Compound  Symmetry  Functional  Remark  Result
Na5Co7F24  P-1  r2SCAN+U  -  net magnetic moment 20.00 μB/formula unit
C1 Hf1 Ti1  No. 123  DFT-r2SCAN  -  total magnetic moment 0.00 μB/formula unit
Ge1 Si2 V1 Zr2  No. 65  N12  another spin order may be lower  net magnetic moment 0.57 μB per formula unit
B2 S2 Te1  No. 63  r2SCAN+rVV10  -  total spin moment per formula unit 0.00 μB
Cs3 F3 Mo5 S10  No. 5  r2SCAN+rVV10  -  magnetic moment 0.00 μB per formula unit
Bi1 Co4 In1  No. 187  DFT-PBEsol  another spin order may be lower  magnetic moment 3.64 μB per formula unit
Cr2 Ge1 Ni1 O6  No. 146  r2SCAN+U  -  total spin moment 4.0 μB/formula unit
Ba2GeBr6  P31m  r2SCAN+rVV10  -  magnetic moment 0.00 μB per formula unit
gamma-Cu5Zn8  -  DFT-PBEsol  -  M_tot 0.00 μB per formula unit
Nb4 Ni3  No. 191  DFT-r2SCAN  the magnetic order is undecided  total spin moment 0.00 μB per formula unit
Co6 In4 Mn1 V1  No. 12  DFT-PBEsol  another spin order may be lower  net magnetic moment 6.27 μB/formula unit
Al2 Ga3 Ni5  No. 166  DFT-r2SCAN  -  magnetic moment 0.00 μB/formula unit
N3 Ta1 Ti2  No. 164  DFT-r2SCAN  -  magnetic moment 0.00 μB per formula unit
Li12 Mo5 O17  No. 2  r2SCAN+U  -  magnetic moment 1.00 μB/formula unit
Fe1 Ga1 In2 Se4  No. 1  r2SCAN+rVV10  -  total magnetic moment per formula unit 0.00 μB
C2 Co3 Fe3 Pb2  No. 115  DFT-r2SCAN  another spin order may be lower  magnetic moment 8.30 μB/formula unit
Fe2 Sc1 Zr1  No. 225  DFT-r2SCAN  -  total magnetic moment per formula unit 0.00 μB
W3MoSe8  P-6m2  r2SCAN+rVV10  -  magnetic moment 0.00 μB per formula unit
Fe10GaB3  Fm-3m  DFT-r2SCAN  -  total magnetic moment per formula unit 23.55 Bohr magnetons
UMo6S8  R-3  DFT-r2SCAN  the magnetic order is undecided  net moment 2.18 μB/formula unit
Ba1 O6 W2  No. 51  DFT-HSE06  the magnetic order is undecided  total spin moment 0.00 μB per formula unit
zirconium(IV) selenide  No. 166  HSE06+D3  -  net magnetic moment 0.00 μB/formula unit
HgCdSi2As4  P2221  DFT-r2SCAN  -  total spin moment 0.00 μB per formula unit
Ba2 H1 Pd10  No. 35  DFT-r2SCAN  -  net moment per formula unit 0.00 μB